Computed values

P-type transport in LiClO4 (Pnma) was studied in HSE06 with spin–orbit coupling, where its thermopower S with 1e+18 carriers/cm³ at 600 K equals 788 μV K⁻¹, its thermopower S with 1e+19 carriers/cm³ at 600 K equals 590 μV K⁻¹, its thermopower S with 1e+20 carriers/cm³ at 600 K equals 392 μV K⁻¹ and its thermopower S with 1e+21 carriers/cm³ at 600 K equals 197 μV K⁻¹. Within r2SCAN, TiAuHg2 (P4/nmm) is found to have a cell volume per atom of 20.3 A^3/atom. LiHg2GaS4 (I-4) was studied in r²SCAN+rVV10, where its net spin moment equals 0.00 μB per atom. VWPt4 (P4/mmm) was studied in r²SCAN with spin–orbit coupling, where its orbital magnetic moment of vanadium with spins along the a axis equals 0.043 μB. Within RPA+ on r²SCAN's orbitals, Cl migration by the interstitial mechanism in GaAs (zinc-blende, charge -1) (remark: not checked against measurements) is found to have a ΔEm for three-dimensional migration of 0.82 eV. amorphous Si55Y31Al14 oxynitride with 31% N was studied in r2SCAN (remark: a learned potential made the glass), where its form. energy equals -2.601 eV/atom. K2YF5 (Pnma) was studied in r2SCAN, where its average phonon frequency of the K atoms equals 138 cm^-1, its average phonon frequency of the Y atoms equals 201 cm^-1 and its average phonon frequency of the F atoms equals 253 cm^-1. Within r2SCAN, PdAu6 (P4/mmm) is found to have a DOS at the Fermi level (SOC included) of 0.30 per eV per atom. Within HSE06, Eu5Re2O12 (C2/m) is found to have a computed energy gap for one spin direction of 3.03 eV. monolayer W0.5Mo0.5S2 stacked on monolayer ZrSe2 was studied in r²SCAN+rVV10 with HSE06 band edges (remark: this method failed a lab check: barrier for holes), where its barrier height for holes going from ZrSe2 to W0.5Mo0.5S2 equals 0.0803 eV. K3LaO3 (Imma) was studied in r²SCAN with spin–orbit coupling, where its bandgap (r2SCAN, SOC included) equals 1.53 eV. NaP (P2_12_12_1) was studied in r²SCAN with HSE06 band edges, where its p-type Fermi-level pinning energy relative to the valence band maximum equals -0.45 eV and its n-type pinning energy below the conduction band minimum equals 0.19 eV. Ca6S5 (C2/m) was studied in r²SCAN+rVV10, where its stiffness matrix element C11 equals 102 GPa, its stiffness matrix element C12 equals 27.0 GPa, its stiffness matrix element C13 equals 31.6 GPa, its stiffness matrix element C22 equals 102 GPa, its stiffness matrix element C23 equals 31.7 GPa and its stiffness matrix element C33 equals 97.5 GPa. Mg4InBi (P4/mmm) was studied in r2SCAN, where its absolute value of eQV_zz/h at the indium nucleus equals 39.4 MHz, its maximum indium nuclear quadrupole resonance (NQR) frequency equals 6.57 MHz, its EFG Vzz (Bi) equals 3.39 ×10²¹ V/m², its ηQ(Bi) equals 0.00, its absolute value of eQV_zz/h at the bismuth nucleus equals 34.6 MHz and its maximum bismuth nuclear quadrupole resonance (NQR) frequency equals 5.77 MHz. Y4SbPTe2 (P2/m) was studied in r²SCAN+rVV10, where its optical reflectivity R at 450 nm equals 30 %, its optical reflectivity R at 550 nm equals 28 %, its optical reflectivity R at 633 nm equals 26 % and its optical reflectivity R at 650 nm equals 26 %. F on Te's site in Zn5Te4S (Imm2) (site 4d at 0 0.3 0.29) was studied in HSE06, where its (+/−) defect level above the top of the valence band equals 1.28 eV and its (+/−) defect level below the bottom of the conduction band equals 0.69 eV. A neutral copper monovacancy in Pd3CuZn2 (P4/mmm) (24-atom cell, μi = μi(pure element)) was studied in MACE-MPA-0 (machine-learned potential), where its defect formation energy equals 0.95 eV. Within r2SCAN, Fe2NiP (I-4) is found to have a cell volume per atom of 11.1 A^3/atom. Within r2SCAN, Rb4U3O8(AsO4)2 (P2_1/m) is found to have a stiffness matrix element C11 of 60.3 GPa, a stiffness matrix element C12 of 12.0 GPa, a stiffness matrix element C13 of 12.5 GPa, a stiffness matrix element C22 of 121 GPa, a stiffness matrix element C23 of 37.2 GPa and a stiffness matrix element C33 of 103 GPa. tetragonal chalcocite (Cu2S) was studied in r2SCAN, where its specific heat at constant volume at 298 K equals 0.439 J/g·K. Within HSE06, the hafnium–vacancy complex (Hf_In–V_In) in cubic In2O3 (remark: Hf_In–v_In(+2) can rearrange into a lower defect; the host may rearrange around Hf_In–v_In(+2)) is found to have a net spin moment at charge +2 of 2 μB. MgHfB4 (Immm) was studied in r2SCAN, where its lowest principal value of ρe-ph at room temperature from the r2SCAN functional equals 11.16 μΩ-cm, its ratio of the largest to the smallest principal resistivity calculated with r2SCAN equals 1.26, its phonon-limited resistivity at 77 K from the Ziman formula (r2SCAN) equals 0.71 μΩ-cm, its r2SCAN relative temperature coefficient of the electron-phonon resistivity, d(ln ρ)/dT, at room temperature equals 0.539 % per K, its electron transport lifetime τtr at room temperature (Drude model, r2SCAN) equals 18.1 fs and its ħω_p (r²SCAN) equals 4.65 eV. Within r2SCAN, MgTiTa (P4/nmm) is found to have an optical reflectivity R at 450 nm of 54 %, an optical reflectivity R at 550 nm of 52 %, an optical reflectivity R at 633 nm of 67 % and an optical reflectivity R at 650 nm of 69 %. Within r2SCAN, EuZrS3 (Pnma) is found to have an interband ε2 averaged over 800–2500 nm of 4.0.